Computed values

We ran r2SCAN+rVV10 on orthorhombic KAgSe (space group No. 62) and found that its unit cell volume is 292.0 Å³ and its number of formula units Z is 4.

We ran r2SCAN meta-GGA on AgCO3 (space group Cmcm) and found that its conventional cell volume is 272.8 Å³ and its number of formula units Z is 4.

When monoclinic VZrS2Se2 (space group No. 12) is calculated with BEEF-vdW, the cell volume V (Z = 2) is 281.7 Å³ and the volume per atom is 23.48 Å³.

When orthorhombic Ca2CuO3 (dicalcium cuprate) (space group No. 71) is calculated with r2SCAN+D3, the unit cell volume (12 atoms) is 146.6 Å³.